Simulation summary

orthorhombic Eu3Ge5 (space group Cmcm, no. 63) | r2SCAN meta-GGA (remark: metallic, and in good metals electrons carry most of the heat) | Pugh's ratio B/G: 1.36 | compressional wave velocity: 3.74 km/s | shear sound velocity: 2.28 km/s | mean sound speed: 2.52 km/s | Debye temperature: 263 K | κ_L,min: 0.57 W m⁻¹ K⁻¹
scacchite (manganese dichloride) | r2SCAN+U+rVV10 | Pugh's ratio B/G: 1.87 | compressional wave velocity: 3.70 km/s | shear sound velocity: 2.07 km/s | mean sound speed: 2.30 km/s | Debye temperature: 241 K | κ_L,min: 0.54 W m⁻¹ K⁻¹ [experimental value: Debye temperature 327 K (calorimetric, from heat capacity using layer-lattice formula)]
C15H10KNO5 (space group P21) | r2SCAN+rVV10 | Pugh's ratio B/G: 2.69 | compressional wave velocity: 4.49 km/s | shear sound velocity: 2.24 km/s | mean sound speed: 2.51 km/s | Debye temperature: 351 K | κ_L,min: 1.1 W m⁻¹ K⁻¹
tetragonal CaV2Ru3 (space group P4/mmm, no. 123) | r2SCAN meta-GGA (remark: metallic, and in good metals electrons carry most of the heat) | Pugh's ratio B/G: 2.03 | compressional wave velocity: 5.56 km/s | shear sound velocity: 3.03 km/s | mean sound speed: 3.38 km/s | Debye temperature: 404 K | κ_L,min: 1.0 W m⁻¹ K⁻¹